Q: What does PBEsol give for tetragonal HfY₂Mg₃ [P4/mmm]?
A: The unit cell volume is 146.4 Å³ and the number of atoms in the cell is 6.